Q: What does r²SCAN+rVV10 give for SmAsS (Pnma, No. 62)?
A: The calculated density is 6.59 g/cc, the decomposition energy ΔE_d (compound minus competing phases) is -105 meV per atom and the D(E_F) is 0.01 per eV per atom.

Q: What does r²SCAN give for TaVFe6 (P4/mmm)?
A: The calculated density is 9.39 g/cc, the decomposition energy ΔE_d (compound minus competing phases) is 37 meV per atom, the cohesion energy is 5.13 eV/atom and the D(E_F) is 0.51 per eV per atom.